DFT results

Task: estimate the r2SCAN shifted to the HSE06 gap with spin–orbit coupling result for tetragonal Ba4Bi2O (space group I4mm).
Answer: ordinary refractive index at 589 nm 3.39 and refractive index at 589 nm for light polarized along c 3.76